According to r²SCAN with HSE06 band edges, Sb substituting for W in WO3 in P-421m, No. 113 (remark: The perfect crystal gains by a distortion that a defect or a carrier set off in another calculation, so it is probably unstable at 0 K, and these numbers are for the undistorted form) has an emission FWHM at 300 K for electron capture in charge state 0 of 0.65 eV.
According to r²SCAN+rVV10 with HSE06 band edges, WSi2 (001)/ZnAl2Te4 (100) (remark: this method failed a lab check: a barrier's change between two metals on one substrate) has an electron injection barrier of 1.03 eV and a hole injection barrier of 1.17 eV.
According to r2SCAN meta-GGA, La3Ir7Ga2 in R-3m has an incompressibility of 186 GPa.
At the r²SCAN+U level, Ba2AlWO6 in I4/mmm, No. 139 shows a second-order elastic constant C11 of 330 GPa, a second-order elastic constant C12 of 79.1 GPa, a second-order elastic constant C13 of 125 GPa, a second-order elastic constant C33 of 256 GPa, a second-order elastic constant C44 of 101 GPa and a second-order elastic constant C66 of 68.3 GPa.
At the HSE06 hybrid DFT level, Hf2Ir2BiSb in Pm, No. 6 shows a computed energy gap of 0.80 eV.
According to r2SCAN meta-GGA, Ti2NbSnN in Cmcm, No. 63 has a shear modulus G of 52.9 GPa, a Young's modulus of 143 GPa, a Poisson's ratio of 0.35, a crystallographic density D_x of 7.00 g/cm^3, a hydrostatic bulk modulus of 154 GPa and an A_U of 0.98.
According to r²SCAN+U and HSE06, MnIn2TiO6 in R3 has an ε_s of 17.7.
At the r²SCAN+rVV10 level, CuTi2Te4 in Fd-3m, No. 227 shows a nearest-neighbour bond length d(Cu–Te) of 2.51 Å and a nearest-neighbour bond length d(Ti–Te) of 2.79 Å.
According to r2SCAN meta-GGA, In4C4PH12F13 in R3m has an incompressibility of 62 GPa.
According to vdW-DF3-opt2, ordered Ta0.75Nb0.25Se2 in R3m, No. 160 (remark: doubtful: the cell and its end members may not have kept one structure) has an enthalpy of mixing ΔH_mix from the R3m end members TaSe2 and NbSe2 of -1.775 meV/atom.
At the r²SCAN+rVV10 with HSE06 band edges level, BaTe (100) deposited on InSe (0001) [P63/mmc] shows a hole barrier from the film into the substrate of 1.03 eV and an electron barrier from the substrate into the film of 1.95 eV.
At the r2SCAN meta-GGA level, a dilute Cu dopant in ScTi2N3 in Immm, No. 71 (remark: it replaces Ti) shows a ΔH_sol at saturation of 1.80 eV and a misfit volume ΔV of 1.5 Å³ per solute atom.
According to r²SCAN+DMFT at 600 K with a fixed double counting, Hf2Co3Al in P-3m1 (double counting: fixed, kelvin: 600) has a relative DMFT spectral weight of the magnetic ions at the poorer gap edge (taken as 0 for no gap or a gap set by a wide band) of 0.00 %.
According to GGA-PBEsol, CoPtNiAl3 in P4mm, No. 99 has an elastic tensor component C33 of 225.2 GPa, an elastic tensor component C44 of 113.9 GPa, a Poisson's ratio from the Hill-averaged bulk and shear moduli of 0.327, a longitudinal wave velocity of the polycrystalline aggregate of 5.745 km s⁻¹, an aggregate shear-wave velocity V_S of 2.915 km s⁻¹ and a θ_D from the mean sound velocity of 419.9 K.
According to r2SCAN meta-GGA, Mg5Cu in C2/m, No. 12 has a density of states at the Fermi level of 0.34 per eV per atom.
According to GGA-PBEsol, Al substituting for Sn in paolovite (Pd2Sn) (on 1 of 8 sublattice sites) has a near-Fermi-level density of states (DOS, window half-width ≈ 0.4 eV) of 0.335 states/eV per atom.